| Crystal | Symmetry | Case | Functional | Remark | Result |
|---|---|---|---|---|---|
| PdYGe (031) surface | Imm2 | Y3PdGe-terminated, with Pd beneath | r²SCAN | - | electron work function 3.23 eV |
| anapaite (Ca2Fe(PO4)2·4H2O) | - | (100) face, O-terminated, with H beneath | r2SCAN+U | - | sphere-integrated magnetic moment of the topmost iron atoms 3.42 μB |
| Pt(111) on HfSiO4(101) (zircon structure) | - | - | r2SCAN+rVV10 | this method failed a lab check: a work of adhesion's change between two substrates | interface separation energy 1.19 J/m^2; min(W_sep, 2γ_metal) 1.19 J/m^2; angle of contact 116 ° |
| Y3LuO6 | C2 | H_i | r2SCAN with HSE06 band edges | - | transition level ε(−/+) measured from the VBM 3.32 eV; transition level ε(−/+) measured down from the CBM 2.27 eV |
| CaPtIn2 | Cmcm | (130) surface | r²SCAN | - | electron work function 3.76 eV |
| HfZr2NbN4 | P3m1 | - | r²SCAN | - | density of states within about 0.2 eV of the Fermi energy 0.362 states/eV per atom |
| Ca5Rh | C2/m | - | r²SCAN | - | number of interstitial electrons per formula unit 0.46 |
| ZnMgSe2 | I-42d | V_Zn | r2SCAN+rVV10 with HSE06 band edges | further charges may be stable | ZPL of the conduction-band-to-defect transition (initial charge state -1) 1.47 eV; Franck–Condon shift for electron capture at charge -1 0.52 eV; average phonon energy for electron capture in charge state -1 25 meV; lower limit of the Huang-Rhys parameter for electron capture at q = -1 21.1; classical ΔEb for nonradiative electron capture at charge -1 0.43 eV; luminescence band maximum for radiative capture of an electron by the defect with charge -1 0.95 eV |
| CuAu-I ordered InGaAs2 | P-4m2 | (001) surface, ending in half a plane of In over As | r2SCAN+rVV10 | - | surface energy γ 1.01 J/m^2 |
| Ga4CaO7 | C2/c | - | r²SCAN | - | ε_inf 3.15; ionic permittivity 6.89; refractive index 1.78; optical birefringence 0.043; sub-gap reflectivity R 0.078; electronic contribution to the polarizability 16.2 Å³ per formula unit |
| Rb2KScI6 | Fm-3m | - | r2SCAN+rVV10 | - | electron band mass 2.50 mₑ |
| cubic NaCl(100)/trigonal Sm2O2Se(01-11), lattice match 2 | - | - | r2SCAN+rVV10 | - | work of separation per unit area 0.515 J/m^2; shortest interatomic distance across the interface 2.32 angstrom; dipole-induced potential shift at the interface -0.605 eV |
| Pd4Fe | I4/m | - | r²SCAN | - | enthalpy of formation -0.12 eV atom⁻¹ |
| pyrochlore lutetium pyrogermanate | - | holes | r2SCAN + spin-orbit coupling | - | thermopower S with 1e+18 carriers/cm³ at 900 K 847 μV K⁻¹; thermopower S with 1e+19 carriers/cm³ at 900 K 648 μV K⁻¹; thermopower S with 1e+20 carriers/cm³ at 900 K 450 μV K⁻¹; thermopower S with 1e+21 carriers/cm³ at 900 K 250 μV K⁻¹ |
| Mn4P2O9 | Pnma | - | r²SCAN | - | atomic volume 12.8 A^3/atom |
| CoNi3Si8 | Pm-3m | - | r²SCAN | without LO-TO splitting | highest-frequency Γ mode without LO–TO splitting 446 cm-1 |
| Mg2Li2Sr3P4 | P-3m1 | - | PBEsol | - | electron band mass 0.40 mₑ |
| Ga2BaSe2Te2 | Cccm | - | HISS | - | lowest ω_opt(Γ) (< 0 if imaginary) 31.59 cm-1 |
| Zn2La2N3 | C2/m | - | r²SCAN | - | bare plasma frequency ωpl 2.85 eV; root mean square (RMS) electron velocity on the Fermi surface 5.64 ×10⁵ m/s; ρ0 × λ 35.0 ×10⁻¹⁶ Ω m²; minimum unscreened plasma frequency 1.43 eV; maximum Drude plasma frequency 4.44 eV; product of resistivity and electron mean free path along the most favourable axis 14.6 ×10⁻¹⁶ Ω m² |
| Nb3Sc11O24 | P1 | H_i | HSE06 | - | transition level ε(−/+) measured from the VBM 3.64 eV; transition level ε(−/+) measured down from the CBM 0.88 eV |
| ZrPtGe | F-43m | - | r²SCAN | without LO-TO splitting | highest-frequency Γ mode without LO–TO splitting 211 cm-1 |
| corundum-type Ta2Mg4O9 | P-3c1 | Ta_i | DD-RSH-CAM | - | transition level ε(3+/4+) measured from the VBM 5.07 eV; transition level ε(3+/4+) measured down from the CBM 2.80 eV; transition level ε(2+/3+) measured from the VBM 5.11 eV; transition level ε(2+/3+) measured down from the CBM 2.76 eV |
| orthorhombic aluminum molybdate | - | - | r²SCAN | - | electron effective mass along [010] 6.5 mₑ; electron effective mass along the c axis 11 mₑ; effective electron mass in the a direction 19 mₑ |
| SnBeAg2Se4 | I-42m | - | r2SCAN+rVV10 | - | C11 69.4 GPa; C12 53.4 GPa; C13 50.6 GPa; C33 89.2 GPa; C44 19.2 GPa; C66 31.8 GPa |
| Ir7Sc | Fm-3m | - | r²SCAN | - | bulk modulus B 323 GPa |
| Al2SeSBr2 | Cm | - | r2SCAN+rVV10 | - | hole effective mass along the b axis 0.71 mₑ; hole band mass in a direction inclined at 16° to [001] 5.9 mₑ; mh at 16° to the (100) plane normal 8.3 mₑ |
| SnAgF6 | P-1 | +3% biaxial strain in the (001) plane, other dimensions held | PBEsol | - | density of states within about 0.2 eV of the Fermi energy 0.571 states/eV per atom; strain energy per atom 1.453 meV per atom; average in-plane normal stress (+ tensile, − compressive) 0.507 GPa |
| SnScF7 | P2_1 | - | r²SCAN | - | frequency of the most intense Raman mode 650 cm-1; Raman peak area percent (strongest line) 23; scattering efficiency of the strongest Raman line 23 ×10⁻⁹ per cm per sr; Raman efficiency (total) 100 ×10⁻⁹ per cm per sr; isotropic average of the electronic dielectric tensor 2.34 |
| GeH3Cl (chlorogermane) | Cmc2_1 | - | r2SCAN+rVV10 | - | C11 12.2 GPa; C12 5.8 GPa; C13 7.7 GPa; C22 15.2 GPa; C23 4.7 GPa; C33 15.6 GPa |
| Nb5Ta2 | C2/m | - | r²SCAN | - | smallest niobium–niobium separation d_min 2.79 angstrom; shortest Ta–Nb distance 2.85 angstrom |
| ZnPtCoTi | F-43m | - | PBEsol | - | electrical resistivity at 300 K 38.0 μΩ·cm |
| Zn3Y3Si | Imm2 | - | r²SCAN | - | electron occupation of the 4d subshell per yttrium atom 2.3; EF-referenced center of mass of the occupied Y 4d partial DOS -1.65 eV; electron occupation of the 3d subshell per zinc atom 9.9; EF-referenced center of mass of the occupied Zn 3d partial DOS -7.32 eV; electron occupation of the 3p subshell per silicon atom 3.6; EF-referenced center of mass of the occupied Si 3p partial DOS -2.61 eV |